1. BaTiO3 in P63/mmc: r²SCAN B/G 1.85, longitudinal sound velocity v<sub>L</sub> 6.34 km/s, v<sub>t</sub> 3.55 km/s, mean acoustic wave velocity 3.95 km/s, θ<sub>D</sub> 493 K, minimum lattice thermal conductivity 1.3 W/m-K; vs measured: BaTiO3 (P4mm): longitudinal speed of sound 5.47 km/s (thickness mode of piezoelectric plate), transverse speed of sound 3.16 km/s (ceramic, poled, 90° cut to poling axis)